{"formula": "MnCrTeO6", "sg": "P2_12_12", "case": "scheme: MBD-FI, parts: layers", "xc": "HSE06+TS (on r2SCAN+U+rVV10's structures)", "exfoliation energy in HSE06+TS [meV/Å²]": 26.4}